VFe₁₄Ge (#65) by r²SCAN -> number of electrons in occupied 3d states per V atom 3.9, normalized first moment of the occupied V 3d projected density of states about EF -2.69 eV, number of electrons in occupied 3d states per Fe atom 6.8, normalized first moment of the occupied Fe 3d projected density of states about EF -2.49 eV, number of electrons in occupied 4s states per Ge atom 1.5, normalized first moment of the occupied Ge 4s projected density of states about EF -10.15 eV
Cu₅PuBr₁₂ (#12) by r2SCAN+U+rVV10 -> average Bader charge of Cu 0.73 e, average Bader charge of Pu 2.01 e, average Bader charge of Br -0.47 e
Sc3ZrAl8 (R3m) by r²SCAN -> average Bader charge of Sc 1.36 e, average Bader charge of Zr 0.93 e, average Bader charge of Al -0.63 e
Sr₂Cu₄GaSi₃ (#115) by r²SCAN -> bulk modulus 85 GPa
perovskite KCoF₃ (#221) by PBE+U -> Co spin magnetic moment ms 2.60 μ_B [observed: ordered moment = 3.3 μB (perovskite, for Co)]
CuAu₂InO₆ (#15), n-type carriers by r2SCAN + spin-orbit coupling (remark: The undoped crystal's own electrons and holes change the coefficient by 10 μV/K or more up to 10¹⁸ per cm³ at 600 K and up to 10²⁰ at 900 K, and the second set's often at heavier doping and lower temperature too. Those values hang on the gap, and on giving electrons and holes the same relaxation time. r2SCAN usually makes a gap too narrow. HSE06 gives these bands a gap of 1.81 eV) -> Seebeck coefficient at 300 K and a carrier concentration of 1e+18 cm⁻³ -677 uV/K, Seebeck coefficient at 300 K and a carrier concentration of 1e+19 cm⁻³ -479 uV/K, Seebeck coefficient at 300 K and a carrier concentration of 1e+20 cm⁻³ -281 uV/K, Seebeck coefficient at 300 K and a carrier concentration of 1e+21 cm⁻³ -88 uV/K
MoRhIr2 (Ama2) by r²SCAN -> 11 component of the elastic stiffness tensor in Voigt notation 653 GPa, 12 component of the elastic stiffness tensor in Voigt notation 203 GPa, 13 component of the elastic stiffness tensor in Voigt notation 208 GPa, 22 component of the elastic stiffness tensor in Voigt notation 603 GPa, 23 component of the elastic stiffness tensor in Voigt notation 208 GPa, 33 component of the elastic stiffness tensor in Voigt notation 595 GPa
C₃H₁₂GaN (#160) by vdW-DF2 (remark: without LO-TO splitting) -> top zone-centre optical mode 3047 cm^-1
AuAlSiSe4 (I-4) by r²SCAN -> me* 0.19 m0
Ca₄MnTa₃N₈ (#166) by r2SCAN + spin-orbit coupling -> magnetic anisotropy constant K -0.22 MJ/m³, magnetic anisotropy energy (MAE) -0.27 meV per magnetic atom, spin-only saturation magnetization μ₀M_s 0.28 T
LaTi5Al4 (P4/mmm) by GGA-PBEsol (remark: doubtful: the cell is unstable against strain in DFT) -> elastic stiffness c11 47.33 GPa, elastic stiffness c12 135.7 GPa, elastic stiffness c13 77.47 GPa, elastic stiffness c33 126.6 GPa, elastic stiffness c44 53.04 GPa
PtSnTe₃S (#156), ε = +1% along [112̄0], all other strain components zero by rVV10 -> lowest zone-center optical phonon frequency (negative if imaginary) 30.68 cm^-1
CH₃CoNa₃O₇P₂ (#11) by r2SCAN+rVV10 -> mh* (∥ b) 8.9 m0
VCrPt₂ (#123) by r²SCAN (remark: doubtful: the run may have ended in a false, metastable or unconverged electronic or spin state) -> average volume per atom 14 Å³/atom
ordered Hf₀.₅Zr₀.₅SeTe (#6), nanosheet, 2L by rVV10 -> cleavage energy Ecl 0.4 J/m^2
Cs₂TmNpSe₄ (#10) by r2SCAN+rVV10 -> valence-band effective DOS at 300 K 4.4e+19 cm⁻³, ΔE to next VB (same spin) 0.17 eV, energy separation between the spin-up and spin-down valence-band maxima 1.63 eV
Mo₀.₅W₀.₅S₂/PtS₂ van der Waals heterostructure by HSE06 with r2SCAN's spin-orbit shift -> calculated bandgap of PtS₂ 2.621 eV, calculated bandgap of Mo₀.₅W₀.₅S₂ 2.051 eV
SrY₅Zn₆ (#65) by r²SCAN -> principal EFG component Vzz at the Sr site 0.89 ×10²¹ V/m², Sr quadrupolar asymmetry parameter ηQ 0.74, magnitude of CQ(Sr) 6.59 MHz, frequency of the uppermost Sr NQR line 1.05 MHz
CuPdTe₃ (#11) by r2SCAN+rVV10 -> imaginary part of the interband dielectric function at 0.5 eV 64, imaginary part of the interband dielectric function at 0.75 eV 57, imaginary part of the interband dielectric function at 1 eV 48, imaginary part of the interband dielectric function at 1.25 eV 42, imaginary part of the interband dielectric function at 1.5 eV 31, imaginary part of the interband dielectric function at 2 eV 19
Ba₂Pt₃Zn (#25) by r²SCAN -> principal EFG component Vzz at the Zn site 10.3 ×10²¹ V/m², Zn quadrupolar asymmetry parameter ηQ 0.00, magnitude of CQ(Zn) 30.4 MHz, frequency of the uppermost Zn NQR line 9.12 MHz
Y₂PtPd (#225) by vdW-DF3-opt2 -> average volume per atom 21 Å³/atom
CaGeSe2 (Pm), holes by r2SCAN + spin-orbit coupling (remark: The undoped crystal's own electrons and holes change the coefficient by 10 μV/K or more up to 10¹⁸ per cm³ at 900 K, and the second set's often at heavier doping and lower temperature too. Those values hang on the gap, and on giving electrons and holes the same relaxation time. r2SCAN usually makes a gap too narrow. HSE06 gives these bands a gap of 1.05 eV) -> max. power factor/τ (T = 300 K) 8.9 ×10¹⁰ W/(m K² s), max. power factor/τ (T = 600 K) 28 ×10¹⁰ W/(m K² s), max. power factor/τ (T = 900 K) 57 ×10¹⁰ W/(m K² s)
BaGe6 on 3C-SiC(001) by r2SCAN with HSE06 band edges (remark: this method failed its lab check) -> n-type barrier height 0.48 eV, p-type barrier height 1.74 eV
FeAg8 (I4/mmm) by OFR2 -> total magnetic moment per atom 0.3 μB per atom